Computed values

compound & symmetry & theory & result \\
\hline
Na$_{3}$O$_{8}$OsTl$_{3}$ & C2/m & r2SCAN shifted to the HSE06 gap & lowest photon energy with direct absorption coefficient α$_{dir}$ ≥ 10 μm⁻¹ 1.29 eV; direct optical absorption coefficient α at λ = 589 nm 34 per μm; η$_{max}$ of an ideal 0.5 μm thick solar cell (direct transitions only) 26.9 % \\
AgBiCl$_{6}$Fr$_{2}$ & Fm$\bar{3}$m & r2SCAN+rVV10 shifted to the HSE06 gap & lowest photon energy with direct absorption coefficient α$_{dir}$ ≥ 10 μm⁻¹ 3.84 eV; direct optical absorption coefficient α at λ = 589 nm 0.00 per μm; η$_{max}$ of an ideal 0.5 μm thick solar cell (direct transitions only) 0.1 % \\
AcCr$_{4}$Mn$_{3}$O$_{12}$ & Im$\bar{3}$ & r2SCAN+U shifted to the HSE06 gap & lowest photon energy with direct absorption coefficient α$_{dir}$ ≥ 10 μm⁻¹ 3.63 eV; direct optical absorption coefficient α at λ = 589 nm 0.00 per μm; η$_{max}$ of an ideal 0.5 μm thick solar cell (direct transitions only) 1.9 % \\
CdF$_{8}$Na$_{6}$ & Fm$\bar{3}$m & r2SCAN shifted to the HSE06 gap & lowest photon energy with direct absorption coefficient α$_{dir}$ ≥ 10 μm⁻¹ 8.12 eV; direct optical absorption coefficient α at λ = 589 nm 0.00 per μm; η$_{max}$ of an ideal 0.5 μm thick solar cell (direct transitions only) 0.0 % \\
C$_{32}$H$_{16}$Cl$_{2}$N$_{8}$Sn & P$\bar{1}$ & r2SCAN+rVV10 shifted to the HSE06 gap & lowest photon energy with direct absorption coefficient α$_{dir}$ ≥ 10 μm⁻¹ 1.38 eV \\
Mg4P6N12S & I-43m & r2SCAN shifted to the HSE06 gap & lowest photon energy with direct absorption coefficient α$_{dir}$ ≥ 10 μm⁻¹ 7.19 eV; direct optical absorption coefficient α at λ = 589 nm 0.00 per μm; η$_{max}$ of an ideal 0.5 μm thick solar cell (direct transitions only) 0.0 % \\
pyrite-type GeN$_{2}$ & Pa$\bar{3}$ & r2SCAN shifted to the HSE06 gap & lowest photon energy with direct absorption coefficient α$_{dir}$ ≥ 10 μm⁻¹ 4.89 eV; direct optical absorption coefficient α at λ = 589 nm 0.00 per μm; η$_{max}$ of an ideal 0.5 μm thick solar cell (direct transitions only) 0.0 % \\
Cs2RbAsCl6 & Fm-3m & r2SCAN+rVV10 shifted to the HSE06 gap & lowest photon energy with direct absorption coefficient α$_{dir}$ ≥ 10 μm⁻¹ 4.44 eV; direct optical absorption coefficient α at λ = 589 nm 0.00 per μm; η$_{max}$ of an ideal 0.5 μm thick solar cell (direct transitions only) 0.0 % \\